DFT results

Within r2SCAN, Tl2Re3Se6 (space group C2/c) is found to have a cell volume V of 2168 Å³ and a number of atoms in the cell of 88.
barite-type lead sulphate was studied in r²SCAN+rVV10, where its conventional cell volume (24 atoms) equals 312.2 Å³ and its volume per atom equals 13.01 Å³.
Within r2SCAN, ZrMn2Fe4Sn6 (space group Cmmm) is found to have a unit cell volume of 455.5 Å³, a number of atoms in the cell of 26 and a volume per atom of 17.52 Å³.
Within PBE, TbCoGe (space group Pnma) is found to have a unit cell volume of 211.6 Å³ and a number of atoms in the cell of 12.
Within r2SCAN, HfRu3 (space group Pm-3m) is found to have a volume of the conventional unit cell (Z = 1) of 60.36 Å³ and a volume per atom of 15.09 Å³.
Within SevenNet-l3i5 (machine-learned potential), LuGaO3 (space group P6_3/mmc) is found to have a unit cell volume (Z = 2) of 121.3 Å³.
Within PET-OMat-S (machine-learned potential), Si3Ge5 (space group P-43m) is found to have a unit-cell volume of 179.1 Å³, a number of atoms in the cell of 8 and a volume per atom of 22.39 Å³.
Within PBE+U, K3VO3F2 (space group Fmm2) is found to have a conventional cell volume (Z = 8) of 1315 Å³ and a volume per atom of 18.27 Å³.
LaIn3S6 (space group P2_1/m) was studied in r²SCAN+rVV10, where its unit cell volume equals 446.2 Å³ and its number of formula units Z equals 2.
K2TcF6 (space group P-3m1) was studied in r2SCAN, where its unit cell volume (9 atoms) equals 130.6 Å³.
In3AlNAs3 (space group P3m1) was studied in CHGNet 0.3.0 (machine-learned potential), where its cell volume V equals 193.4 Å³, its number of atoms in the cell equals 8 and its volume per atom equals 24.17 Å³.
Within r²SCAN+rVV10, AuSiNS (space group C2/c) is found to have a volume of the conventional unit cell (32 atoms) of 538.9 Å³ and a volume per atom of 16.84 Å³.
Within PBEsol, Li2Ga2SeTe3 (space group C2) is found to have a cell volume of 441.6 Å³ and a number of formula units Z of 2.
MnAl2 (space group P4/mmm) was studied in PET-OMat-S (machine-learned potential), where its unit cell volume equals 48.02 Å³ and its number of formula units Z equals 1.
Within r²SCAN+U, Sr2NiIrO6 (space group P21/c) is found to have a unit cell volume (Z = 2) of 243.6 Å³.
Nb4W2SiGe3 (space group Amm2) was studied in MACE-MPA-0 (machine-learned potential), where its cell volume V equals 315.5 Å³, its number of atoms in the cell equals 20 and its volume per atom equals 15.77 Å³.
Within r²SCANh, Zn12W11MoO48 (space group C2) is found to have a cell volume V of 1568 Å³, a number of atoms in the cell of 144 and a volume per atom of 10.89 Å³.
SrAgBi (space group P4/nmm) was studied in PBEsol, where its volume of the unit cell (Z = 2) equals 172.8 Å³ and its volume per atom equals 28.79 Å³.
Mo3Au5 (space group Pmm2) was studied in PET-OMat-S (machine-learned potential), where its conventional cell volume equals 137.8 Å³ and its number of atoms in the cell equals 8.
Within r²SCANh, Zn8Ti7OsN16 (space group P1) is found to have a conventional cell volume of 379.8 Å³ and a number of formula units Z of 1.
Within r²SCAN+rVV10, Bi3SiS6 (space group Cmc2_1) is found to have a unit-cell volume of 988.4 Å³, a number of atoms in the cell of 40 and a volume per atom of 24.71 Å³.
Within r2SCAN, PdVGeSi (space group Pm) is found to have a unit-cell volume (Z = 2) of 119.3 Å³.
Zn2Si2PAs3 (space group C2) was studied in WC, where its cell volume V equals 337.1 Å³ and its number of atoms in the cell equals 16.
W3O8 (space group Cmmm) was studied in CHGNet 0.3.0 (machine-learned potential), where its conventional cell volume (Z = 2) equals 268.0 Å³ and its volume per atom equals 12.18 Å³.